Simulation summary

compound; symmetry; case; theory; result
NbSeI3; C2/c; Cl substituting for Se, 1 in 8; r2SCAN+D3(BJ); "net spin moment of the cell 1 μB; largest spin moment on one atom 0.410 μB"
Ba₂Pd₆AuGe; C2/m; -; r2SCAN meta-GGA; volume 22.1 Å³/atom
Nb₂SSeTe₂; P3m1; ε_biax = +1% in the (0001) plane, all other strains zero; r2SCAN+rVV10; "density of states within about 0.4 eV of the Fermi level 0.727 states/eV per atom; energy relative to the unstrained cell 2.779 meV/atom; mean in-plane stress, positive in tension 1.692 GPa"
Co₃SnO₈; P6₃mc; -; r2SCAN+U; "bulk over shear modulus 2.13; longitudinal sound speed 6.64 km/s; transverse sound speed 3.57 km/s; mean sound speed 3.99 km/s; Debye temperature 542 K; minimum lattice thermal conductivity 1.6 W/(m K)"
Sr₃InP₃; Pnma; -; r2SCAN+rVV10 shifted to the HSE06 gap; "calculated onset above band gap 0.28 eV; onset of direct absorption at 10 per μm 2.64 eV; direct absorption at 589 nm 3.6 per μm; efficiency of an ideal solar cell 0.5 μm thick by direct absorption 23.2 %"
MgZnRhO₄; Imma; -; r2SCAN meta-GGA; "mean Bader charge (Mg) 1.75 e; mean Bader charge (Zn) 1.34 e; mean Bader charge (Rh) 1.60 e; mean Bader charge (O) -1.17 e"
MgPbSnSe₃; P3m1; -; GGA-PBEsol; "elastic constant C44 40.71 GPa; Poisson's ratio (Hill average) 0.284; longitudinal speed of sound in a polycrystal 3.860 km/s; transverse speed of sound in a polycrystal 2.118 km/s; elastic Debye temperature 239.9 K"
BSF; P21/m; at 600 K; r2SCAN+rVV10; "frequency below which heat is carried in 100 nm grains (50%) 173 cm-1; frequency below which heat is carried in 100 nm grains (90%) 403 cm-1"